Simulation summary

r²SCAN gives H₃Na₂Rh in Immm a net magnetic moment per f.u. of 0.00 Bohr magnetons.

r²SCAN predicts that MgNb₂Ti in P2₁/m (remark: the magnetic order is undecided) has a net magnetic moment of 0.21 μB/formula unit.

r²SCAN predicts that GdCoPbSi2 in Fmm2 (remark: another spin order may be lower) has a net magnetic moment of 6.94 μB/formula unit.

r²SCAN predicts that Cd₃MgTe₄ in I4̄2m has a net magnetic moment per f.u. of 0.00 Bohr magnetons.